We ran r2SCAN with HSE06 band edges on $\mathrm{O_{N}}$ in pyrite-type SiN$_{2}$ (chemical potential limit: equilibrium with host decomposition phases) and found that its formation energy with the Fermi level at midgap is 1.47 eV.

We ran r2SCAN meta-GGA on Sr$_{5}$Sn$_{3}$F (space group I4/mcm, tetragonal) and found that its shear modulus μ is 23.8 GPa, its Young's modulus is 57.9 GPa, its Poisson's ratio is 0.22, its density is 4.56 g/cc, its incompressibility K is 34.2 GPa and its A^U is 0.23.

When Li$_{2}$Ba$_{2}$SbBi (space group P$\bar{6}$m2, hexagonal) is calculated with SevenNet-l3i5 (machine-learned potential), the lowest zone-center optical phonon frequency (negative if imaginary) is 51.19 1/cm.

We ran r2SCAN+rVV10 on In$_{3}$SbSe$_{2}$ (space group I4/mmm, tetragonal) and found that its interband part of Im ε(ω) at a photon energy of 3 eV is 17 and its interband part of Im ε(ω) at a photon energy of 5 eV is 7.2.

When YAu$_{2}$ZnAl (space group I$\bar{4}$m2, tetragonal) is calculated with r2SCAN meta-GGA, the V$_{zz}$ at the Al nucleus is -1.44 ×10²¹ V/m², the Al quadrupolar asymmetry parameter η$_{Q}$ is 0.00, the absolute value of the nuclear quadrupole coupling constant of aluminum is 5.11 MHz and the highest NQR transition frequency for Al is 1.53 MHz.

When MnCl$_{2}$·H$_{2}$O (space group Pnma, orthorhombic) is calculated with r2SCAN+U+rVV10, the bandgap pressure coefficient α$_{P}$ is -75.7 meV/GPa, the computed bandgap volume deformation potential α$_{V}$ is 1.96 eV, the computed logarithmic volume derivative of the minimum direct bandgap is 1.83 eV, the fractional change in magnetic moment per fractional change in volume is 0.01 and the incompressibility K is 25.9 GPa.

We ran r2SCAN+rVV10 on C$_{14}$H$_{12}$Br$_{2}$N$_{2}$Pb (space group C2/c, monoclinic) and found that its V$_{zz}$ at the N nucleus is -6.81 ×10²¹ V/m², its N quadrupolar asymmetry parameter η$_{Q}$ is 0.04, its absolute value of the nuclear quadrupole coupling constant of nitrogen is 3.37 MHz, its highest NQR transition frequency for N is 2.56 MHz, its V$_{zz}$ at the Pb nucleus is 20.4 ×10²¹ V/m² and its Pb quadrupolar asymmetry parameter η$_{Q}$ is 0.13.

We ran r2SCAN+rVV10 on Al$_{2}$TeS$_{2}$ (space group I4$_{1}$md, tetragonal) (300 K) and found that its frequency below which phonons contribute 50% of κ$_{L}$ is 32 1/cm and its frequency below which phonons contribute 90% of κ$_{L}$ is 170 1/cm.

We ran r2SCAN meta-GGA on AgZnAl2 (space group R-3m) and found that its spectral extent of optical hyperbolicity is 0.00 eV and its average interband contribution to Im(ε) in the 800–2500 nm range is 66.

We ran r2SCAN meta-GGA on WRu$_{7}$ (space group P$\bar{6}$m2, hexagonal) and found that its α$_{a}$ (300 K) is 4.9 ppm/°C, its thermal expansion coefficient along the b axis at 300 K is 4.9 ppm/°C and its lattice thermal expansion coefficient (1/c)(dc/dT) at 300 K is 8.4 ppm/°C.

When P21/c TlAsS2(001) on F-43m InP(100) is calculated with r2SCAN+rVV10, the work of separation (WoS) is 0.498 J/m², the shortest interatomic distance across the interface is 2.59 angstrom and the potential step due to the interface dipole is -0.711 eV.

When the (001) surface of CoCu$_{2}$ (space group P2/m, monoclinic) (12.3 Å thick film) is calculated with HSEsol, the computed energy gap is 0.0 eV.

When AuInS$_{2}$ (space group Ibam, orthorhombic) is calculated with r2SCAN+rVV10, the bandgap pressure coefficient α$_{P}$ is -149 meV/GPa, the computed bandgap volume deformation potential α$_{V}$ is 3.99 eV, the computed logarithmic volume derivative of the minimum direct bandgap is 3.64 eV and the incompressibility K is 26.8 GPa.

We ran HSE06+SOC on p-type carriers in scandium(III) selenide (space group R$\bar{3}$, rhombohedral) and found that its thermoelectric power at 900 K and a carrier density of 1e+18 cm⁻³ is 598 uV/K, its thermoelectric power at 900 K and a carrier density of 1e+19 cm⁻³ is 402 uV/K, its thermoelectric power at 900 K and a carrier density of 1e+20 cm⁻³ is 217 uV/K and its thermoelectric power at 900 K and a carrier density of 1e+21 cm⁻³ is 86 uV/K.

When Bi$_{2}$OF$_{3}$ (space group Pn$\bar{3}$m, cubic) is calculated with r2SCAN+rVV10, from the Fermi surface, the average Drude plasma frequency is 3.15 eV.

We ran r2SCAN meta-GGA on NaCaTiTaO6 (space group Pc) and found that its conduction-band density-of-states effective mass is 1.7 m₀, its electron effective density of states (Nc) at 300 K is 5.5e+19 cm⁻³, its splitting between the lowest and second-lowest conduction bands is 0.00 eV, its hole effective mass m$_{p}$* is 5.2 m₀, its effective hole mass for density of states calculations is 13 m₀ and its effective valence band density of states (300 K) is 1.2e+21 cm⁻³.